First-principles data

When neutral Oᵢ in cubic Ni₇Zn in Fm3̄m, #225 (calculated in a cell of 32 atoms) is calculated with r²SCAN, the density of states within about 0.4 eV of the Fermi energy is 0.989 states/eV per atom, the spin polarisation of the electronic states near the Fermi level is -60.21 % and the maximum site-projected spin moment is 0.771 Bohr magnetons. When tetragonal Sc₆Ag₂Ga₃Sn in I4mm, #107 is calculated with r²SCAN, the density of states within about 0.4 eV of the Fermi energy is 0.697 states/eV per atom. When VWBC in Pmn21 (1 + 1 superlattice) is calculated with SCAN, the density of states within about 0.4 eV of the Fermi energy is 0.292 states/eV per atom. When neutral Alᵢ in hexagonal Sr₂Ga₃Al in P6̄m2, #187 (calculated in a cell of 24 atoms) is calculated with r²SCAN, the density of states within about 0.4 eV of the Fermi energy is 0.409 states/eV per atom. We ran GGA-PBEsol on Ag substituting for Ni in SrCuNiP2 in I-4m2 (1 in 5) and found that its density of states within about 0.4 eV of the Fermi energy is 0.280 states/eV per atom. We ran HSE03+SOC on neutral Ptᵢ in trigonal BaPtBiO₆ in P312, #149 (calculated in a cell of 27 atoms) and found that its density of states within about 0.4 eV of the Fermi energy is 0.252 states/eV per atom. When orthorhombic Cu₄Pd₂AuSn in Amm2, #38 is calculated with mBEEF, the density of states within about 0.4 eV of the Fermi energy is 0.330 states/eV per atom. When Ti4Fe2Ir4Pd2Zn3Ga in Fmm2 is calculated with HSE, the density of states within about 0.4 eV of the Fermi energy is 0.195 states/eV per atom. Experiment gives CrPt3 (Pm-3m) an ordered moment of 2.22 μB (for Cr, 300 K, ordered alloy). We ran HSE on hexagonal CrPt₃ in P6₃/mmc, #194 and found that its density of states within about 0.4 eV of the Fermi energy is 0.618 states/eV per atom, its spin polarisation of the electronic states near the Fermi level is 21.30 % and its maximum site-projected spin moment is 3.468 Bohr magnetons. When orthorhombic NbV₃S₈ in Imm2, #44 is calculated with r2SCAN+D3(BJ), the density of states within about 0.4 eV of the Fermi energy is 0.303 states/eV per atom, the spin polarisation of the electronic states near the Fermi level is -46.16 % and the maximum site-projected spin moment is 1.155 Bohr magnetons. When Hf substituting for Cr (14-fold site) in Cr in Pm-3n (1 in 32) is calculated with GGA-PBEsol, the density of states within about 0.4 eV of the Fermi energy is 0.828 states/eV per atom. We ran BEEF-vdW on Cu_Rh (site 1 of 2) in cubic Ti₆Rh₇Al₁₆ in Fm3̄m, #225 (substitution level 1/7) and found that its density of states within about 0.4 eV of the Fermi energy is 0.465 states/eV per atom.